DFT results

Ti2Cu4GaAl [P4/mmm] | r2SCAN meta-GGA | principal EFG component V_zz at the Cu site: -0.43 ×10²¹ V/m² | Cu quadrupolar asymmetry parameter η_Q: 0.95 | Cu NQCC (absolute value): 2.27 MHz | position of the highest-frequency peak in the copper NQR spectrum: 1.29 MHz | principal EFG component V_zz at the Ga site: 0.31 ×10²¹ V/m² | Ga quadrupolar asymmetry parameter η_Q: 0.00
Ti5PtSb2 [I4/mcm, No. 140] | r2SCAN meta-GGA | principal EFG component V_zz at the Sb site: 14.9 ×10²¹ V/m² | Sb quadrupolar asymmetry parameter η_Q: 0.65 | Sb NQCC (absolute value): 196 MHz | position of the highest-frequency peak in the antimony NQR spectrum: 55.0 MHz
Sc2Ni2Cu [P4/mbm, No. 127] | r2SCAN meta-GGA | principal EFG component V_zz at the Sc site: 2.24 ×10²¹ V/m² | Sc quadrupolar asymmetry parameter η_Q: 0.47 | Sc NQCC (absolute value): 11.9 MHz | position of the highest-frequency peak in the scandium NQR spectrum: 2.49 MHz | principal EFG component V_zz at the Ni site: 5.67 ×10²¹ V/m² | Ni quadrupolar asymmetry parameter η_Q: 0.27
CoGeRuO6 [P-31c] | r2SCAN+U | principal EFG component V_zz at the O site: -4.70 ×10²¹ V/m² | O quadrupolar asymmetry parameter η_Q: 0.28 | O NQCC (absolute value): 2.91 MHz | position of the highest-frequency peak in the oxygen NQR spectrum: 0.861 MHz